Calculated properties

- alpha-Al2O3 [R-3c], (C_Al–Ga_Al) defect complex: PBE0 (remark: C_Al–Ga_Al(-4) has rearranged away from the named sites; the host may rearrange around C_Al–Ga_Al(-4); C_Al–Ga_Al(-4) may not be converged; the host may rearrange around C_Al(-3)) association energy for C_Al^3- + Ga_Al^1- ⇌ (C_Al–Ga_Al)^4- (positive = bound) 2.31 eV
- monoclinic ZrO2, (Mg_Zr–Ti_Zr) defect complex: hybrid DFT (HSE06) (remark: the host may rearrange around Mg_Zr–Ti_Zr(+2); the host may rearrange around Mg_Zr(+2); the host may rearrange around Ti_Zr(+2)) association energy for Fermi level at the host's own trapped hole's level (positive = bound) -0.33 eV
- β-Si3N4, (C_Si–V_N) defect complex: PBE0 (remark: C_Si–v_N(-3) can rearrange into a lower defect; C_Si–v_N can rearrange into a lower defect) association energy for C_Si^2- + V_N^1- ⇌ (C_Si–V_N)^3- (positive = bound) 1.65 eV
- beta-Ga2O3 [C2/m], Ca on Ga's site next to Mg on Ga's site: PBE0 association energy for Ca_Ga^0 + Mg_Ga^0 ⇌ (Ca_Ga–Mg_Ga)^0 (positive = bound) 0.17 eV, association energy for Ca_Ga^1- + Mg_Ga^0 ⇌ (Ca_Ga–Mg_Ga)^1- (positive = bound) -0.09 eV, association energy for Ca_Ga^1- + Mg_Ga^1- ⇌ (Ca_Ga–Mg_Ga)^2- (positive = bound) -0.46 eV
- InGaZnO4 [P2/m], (Ga_Zn–V_In) defect complex, ordered arrangement of the alloy atoms: hybrid DFT (HSE06) (remark: Ga_Zn–v_In(0) can rearrange into a lower defect; Ga_Zn–v_In can rearrange into a lower defect; the host may rearrange around v_In(0)) association energy for neutral pair from neutral constituents (positive = bound) 1.72 eV
- α-GaN, (Al_Ga–Sn_Ga) defect complex: hybrid DFT (HSE06) association energy for Al_Ga^0 + Sn_Ga^1+ ⇌ (Al_Ga–Sn_Ga)^1+ (positive = bound) 0.02 eV